First-principles data

Calculations on electrons in the conduction band of alpha-mercurous molybdate with HSE06 + spin-orbit coupling yield a maximum PF/τ at 300 K of 15 ×10¹⁰ W/(m K² s), a maximum PF/τ at 600 K of 38 ×10¹⁰ W/(m K² s) and a maximum PF/τ at 900 K of 59 ×10¹⁰ W/(m K² s). Calculations on holes in K3NaCr2O8 (space group P-3m1) with HSE06 + spin-orbit coupling yield a maximum PF/τ at 300 K of 23 ×10¹⁰ W/(m K² s), a maximum PF/τ at 600 K of 27 ×10¹⁰ W/(m K² s) and a maximum PF/τ at 900 K of 26 ×10¹⁰ W/(m K² s). With HSE06 + spin-orbit coupling, we obtain for electrons in the conduction band of AuAlTe₂ (space group Ibam, No. 72) a maximum PF/τ at 300 K of 2.0 ×10¹⁰ W/(m K² s), a maximum PF/τ at 600 K of 5.5 ×10¹⁰ W/(m K² s) and a maximum PF/τ at 900 K of 14 ×10¹⁰ W/(m K² s). With HSE06 + spin-orbit coupling, we obtain for electrons in the conduction band of Sr₄Cu₂O₇ (space group P2₁/c, No. 14) a maximum PF/τ at 300 K of 8.6 ×10¹⁰ W/(m K² s), a maximum PF/τ at 600 K of 9.3 ×10¹⁰ W/(m K² s) and a maximum PF/τ at 900 K of 7.8 ×10¹⁰ W/(m K² s). With r2SCAN + spin-orbit coupling, we obtain for electrons in the conduction band of yttrium sesquichloride (space group C2/m, No. 12) (remark: The undoped crystal's own electrons and holes change the coefficient by 10 μV/K or more up to 10¹⁸ per cm³ at 600 K and up to 10¹⁹ at 900 K, and the second set's often at heavier doping and lower temperature too. Those values hang on the gap, and on giving electrons and holes the same relaxation time. r2SCAN usually makes a gap too narrow. HSE06 gives these bands a gap of 1.22 eV) a maximum PF/τ at 300 K of 9.5 ×10¹⁰ W/(m K² s), a maximum PF/τ at 600 K of 23 ×10¹⁰ W/(m K² s) and a maximum PF/τ at 900 K of 31 ×10¹⁰ W/(m K² s). Calculations on holes in MgZnSeS (space group R3m) with HSE06 + spin-orbit coupling yield a maximum PF/τ at 300 K of 5.6 ×10¹⁰ W/(m K² s), a maximum PF/τ at 600 K of 17 ×10¹⁰ W/(m K² s) and a maximum PF/τ at 900 K of 33 ×10¹⁰ W/(m K² s). With r2SCAN + spin-orbit coupling, we obtain for electrons in zinc-blende GaN (space group F-43m) a maximum PF/τ at 300 K of 1.7 ×10¹⁰ W/(m K² s), a maximum PF/τ at 600 K of 4.6 ×10¹⁰ W/(m K² s) and a maximum PF/τ at 900 K of 8.3 ×10¹⁰ W/(m K² s). With HSE06 + spin-orbit coupling, we obtain for electrons in the conduction band of Ag₂HgSiTeSe₃ (space group Cm, No. 8) a maximum S²σ/τ at 300 K for abs(S) ≥ 100 μV/K of 1.4 ×10¹⁰ W/(m K² s), a maximum S²σ/τ at 600 K for abs(S) ≥ 100 μV/K of 4.0 ×10¹⁰ W/(m K² s) and a maximum S²σ/τ at 900 K for abs(S) ≥ 100 μV/K of 22 ×10¹⁰ W/(m K² s). Calculations on hole transport in CaLa₄Cu₆S₁₀ (space group P1̄, No. 2) with HSE06 + spin-orbit coupling yield a maximum PF/τ at 300 K of 6.1 ×10¹⁰ W/(m K² s), a maximum PF/τ at 600 K of 16 ×10¹⁰ W/(m K² s) and a maximum PF/τ at 900 K of 24 ×10¹⁰ W/(m K² s). With HSE06 + spin-orbit coupling, we obtain for electrons in the conduction band of Ba₂YInS₅ (space group Cmc2₁, No. 36) a maximum S²σ/τ at 300 K for abs(S) ≥ 100 μV/K of 2.6 ×10¹⁰ W/(m K² s) and a maximum S²σ/τ at 600 K for abs(S) ≥ 100 μV/K of 10 ×10¹⁰ W/(m K² s). Calculations on hole transport in bismuth sulfate (space group R3̄, No. 148) with HSE06 + spin-orbit coupling (remark: The holes are so heavy that they may hop rather than move in bands, which the calculation assumes) yield a maximum PF/τ at 300 K of 8.8 ×10¹⁰ W/(m K² s), a maximum PF/τ at 600 K of 9.2 ×10¹⁰ W/(m K² s) and a maximum PF/τ at 900 K of 10 ×10¹⁰ W/(m K² s). With HSE06 + spin-orbit coupling, we obtain for hole transport in Ca₅Ge₃O₁₁ (space group P1̄, No. 2) a maximum PF/τ at 300 K of 5.6 ×10¹⁰ W/(m K² s), a maximum PF/τ at 600 K of 6.6 ×10¹⁰ W/(m K² s) and a maximum PF/τ at 900 K of 7.8 ×10¹⁰ W/(m K² s). With HSE06 + spin-orbit coupling, we obtain for hole transport in vanadium nitride (space group I4₁md, No. 109) a maximum S²σ/τ at 300 K for abs(S) ≥ 100 μV/K of 6.7 ×10¹⁰ W/(m K² s). Calculations on holes in SrCaAs2O7 (space group P-1) with r2SCAN + spin-orbit coupling (remark: The holes are so heavy that they may hop rather than move in bands, which the calculation assumes) yield a maximum PF/τ at 300 K of 4.5 ×10¹⁰ W/(m K² s), a maximum PF/τ at 600 K of 4.9 ×10¹⁰ W/(m K² s) and a maximum PF/τ at 900 K of 5.5 ×10¹⁰ W/(m K² s). With HSE06 + spin-orbit coupling, we obtain for holes in BaLaMgSbO6 (space group F-43m) a maximum PF/τ at 300 K of 32 ×10¹⁰ W/(m K² s), a maximum PF/τ at 600 K of 56 ×10¹⁰ W/(m K² s) and a maximum PF/τ at 900 K of 69 ×10¹⁰ W/(m K² s). With HSE06 + spin-orbit coupling, we obtain for electrons in Lu3BiO3 (space group C2/m) a maximum PF/τ at 300 K of 11 ×10¹⁰ W/(m K² s), a maximum PF/τ at 600 K of 17 ×10¹⁰ W/(m K² s) and a maximum PF/τ at 900 K of 22 ×10¹⁰ W/(m K² s). With r2SCAN + spin-orbit coupling, we obtain for electrons in the conduction band of RbAu(SO₄)₂ (space group P1̄, No. 2) (remark: The electrons are so heavy that they may hop rather than move in bands, which the calculation assumes) a maximum PF/τ at 300 K of 4.6 ×10¹⁰ W/(m K² s), a maximum PF/τ at 600 K of 3.1 ×10¹⁰ W/(m K² s) and a maximum PF/τ at 900 K of 2.2 ×10¹⁰ W/(m K² s). Calculations on electrons in the conduction band of Sr₃YRhO₆ (space group R3̄c, No. 167) with r2SCAN + spin-orbit coupling (remark: The electrons are so heavy that they may hop rather than move in bands, which the calculation assumes) yield a maximum PF/τ at 300 K of 17 ×10¹⁰ W/(m K² s), a maximum PF/τ at 600 K of 21 ×10¹⁰ W/(m K² s) and a maximum PF/τ at 900 K of 19 ×10¹⁰ W/(m K² s). Calculations on electrons in the conduction band of 4H-tin disulfide (space group P6₃mc, No. 186) with r2SCAN + spin-orbit coupling yield a maximum PF/τ at 300 K of 9.6 ×10¹⁰ W/(m K² s), a maximum PF/τ at 600 K of 28 ×10¹⁰ W/(m K² s) and a maximum PF/τ at 900 K of 56 ×10¹⁰ W/(m K² s). With r2SCAN + spin-orbit coupling, we obtain for electrons in the conduction band of MgGa₂Te₄ (space group I4̄, No. 82) a maximum S²σ/τ at 300 K for abs(S) ≥ 100 μV/K of 6.6 ×10¹⁰ W/(m K² s) and a maximum S²σ/τ at 600 K for abs(S) ≥ 100 μV/K of 31 ×10¹⁰ W/(m K² s). With HSE06 + spin-orbit coupling, we obtain for electrons in delafossite AgScO2 (space group R-3m) a maximum S²σ/τ at 600 K for abs(S) ≥ 100 μV/K of 13 ×10¹⁰ W/(m K² s). Calculations on hole transport in molybdenum trioxide (space group Pna2₁, No. 33) with r2SCAN + spin-orbit coupling yield a maximum PF/τ at 300 K of 36 ×10¹⁰ W/(m K² s), a maximum PF/τ at 600 K of 58 ×10¹⁰ W/(m K² s) and a maximum PF/τ at 900 K of 70 ×10¹⁰ W/(m K² s). With HSE06 + spin-orbit coupling, we obtain for electrons in the conduction band of chalcopyrite silver gallium selenide (space group I4̄2d, No. 122) a maximum PF/τ at 300 K of 1.4 ×10¹⁰ W/(m K² s), a maximum PF/τ at 600 K of 3.8 ×10¹⁰ W/(m K² s) and a maximum PF/τ at 900 K of 6.7 ×10¹⁰ W/(m K² s). With r2SCAN + spin-orbit coupling, we obtain for hole transport in LiSr₂SiO₄F (space group P2₁/m, No. 11) a maximum PF/τ at 300 K of 12 ×10¹⁰ W/(m K² s), a maximum PF/τ at 600 K of 28 ×10¹⁰ W/(m K² s) and a maximum PF/τ at 900 K of 36 ×10¹⁰ W/(m K² s). With r2SCAN + spin-orbit coupling, we obtain for hole transport in CaYBiSe₄ (space group P2/m, No. 10) a maximum PF/τ at 300 K of 24 ×10¹⁰ W/(m K² s), a maximum PF/τ at 600 K of 47 ×10¹⁰ W/(m K² s) and a maximum PF/τ at 900 K of 58 ×10¹⁰ W/(m K² s). Calculations on electrons in the conduction band of thorium oxysulfide (space group P4/nmm, No. 129) with HSE06 + spin-orbit coupling yield a maximum PF/τ at 300 K of 3.1 ×10¹⁰ W/(m K² s), a maximum PF/τ at 600 K of 8.5 ×10¹⁰ W/(m K² s) and a maximum PF/τ at 900 K of 15 ×10¹⁰ W/(m K² s). With HSE06 + spin-orbit coupling, we obtain for electrons in the conduction band of BaNb₂V₂O₁₁ (space group R3̄m, No. 166) a maximum S²σ/τ at 300 K for abs(S) ≥ 100 μV/K of 7.7 ×10¹⁰ W/(m K² s). With HSE06 + spin-orbit coupling, we obtain for hole transport in Ag₂GeTe₃ (space group Cc, No. 9) a maximum S²σ/τ at 300 K for abs(S) ≥ 100 μV/K of 4.8 ×10¹⁰ W/(m K² s). With r2SCAN + spin-orbit coupling, we obtain for electrons in the conduction band of inverse spinel magnesium orthostannate (space group Imma, No. 74) a maximum PF/τ at 300 K of 2.4 ×10¹⁰ W/(m K² s), a maximum PF/τ at 600 K of 6.6 ×10¹⁰ W/(m K² s) and a maximum PF/τ at 900 K of 12 ×10¹⁰ W/(m K² s). Calculations on hole transport in Sn(PF₆)F (space group P1, No. 1) with HSE06 + spin-orbit coupling (remark: The holes are so heavy that they may hop rather than move in bands, which the calculation assumes) yield a maximum PF/τ at 300 K of 6.4 ×10¹⁰ W/(m K² s), a maximum PF/τ at 600 K of 8.1 ×10¹⁰ W/(m K² s) and a maximum PF/τ at 900 K of 9.6 ×10¹⁰ W/(m K² s). With r2SCAN + spin-orbit coupling, we obtain for electrons in the conduction band of Ca₄MgSi₂N₆ (space group Fddd, No. 70) a maximum PF/τ at 300 K of 12 ×10¹⁰ W/(m K² s), a maximum PF/τ at 600 K of 29 ×10¹⁰ W/(m K² s) and a maximum PF/τ at 900 K of 39 ×10¹⁰ W/(m K² s). With r2SCAN + spin-orbit coupling, we obtain for holes in Na5WO4N (space group Cmc21) (remark: The holes are so heavy that they may hop rather than move in bands, which the calculation assumes) a maximum PF/τ at 300 K of 6.6 ×10¹⁰ W/(m K² s), a maximum PF/τ at 600 K of 8.4 ×10¹⁰ W/(m K² s) and a maximum PF/τ at 900 K of 9.4 ×10¹⁰ W/(m K² s).